First-principles data

r2SCAN meta-GGA run on KLuTe4 (No. 125) finished: unit cell volume (Z = 2) = 403.6 Å³, volume per atom = 33.64 Å³
r2SCAN+rVV10+SOC run on Sn5S2Se3 (No. 139) finished: cell volume V = 513.4 Å³, number of formula units Z = 2
r2SCANh run on ZnBe2N2 (P-4m2) finished: unit cell volume = 41.75 Å³, number of formula units Z = 1
r2SCAN meta-GGA run on KCd2AcF8 (No. 119) finished: unit cell volume (24 atoms) = 367.2 Å³
DFT (PBEsol) run on Nb3Ge2 (No. 127) finished: volume of the conventional unit cell = 164.0 Å³, number of formula units Z = 2, volume per atom = 16.40 Å³
DFT (PBEsol) run on AgNaO (P4/nmm) finished: cell volume V (Z = 2) = 87.31 Å³, volume per atom = 14.55 Å³
r2SCAN meta-GGA run on Er4Ir3Pt9 (No. 221) finished: unit cell volume (32 atoms) = 530.9 Å³
r2SCAN meta-GGA run on Ca2BiSbO6 (No. 148) finished: cell volume V (hexagonal axes) = 422.4 Å³, number of formula units Z = 3
SCAN+rVV10 run on CsKPdH6 (No. 216) finished: cell volume V (36 atoms) = 624.6 Å³
r2SCAN meta-GGA run on TlCdRhCl6 (No. 149) finished: unit cell volume = 256.7 Å³, number of formula units Z = 1, volume per atom = 28.53 Å³
HSE06 hybrid DFT run on Ag2GaAlTe4 (I-4) finished: unit cell volume = 493.4 Å³, number of formula units Z = 2, volume per atom = 30.84 Å³
SevenNet-0 (machine-learned potential) run on Na2SnF6 (No. 162) finished: volume of the unit cell = 129.3 Å³, number of atoms in the cell = 9, volume per atom = 14.36 Å³
DFT (PBE) run on ordered In0.25Ga0.75N (No. 156) finished: volume of the conventional unit cell (8 atoms) = 103.6 Å³
r2SCAN-L run on ZnPbSn2S2Se2 (No. 10) finished: volume of the unit cell (Z = 1) = 200.8 Å³, volume per atom = 25.10 Å³
r2SCAN+rVV10 run on KYO2 (R-3m) finished: unit cell volume (hexagonal axes, Z = 3) = 189.8 Å³, volume per atom = 15.82 Å³
r2SCAN meta-GGA run on CaFe2ScN3 (No. 11) finished: unit cell volume (Z = 2) = 169.7 Å³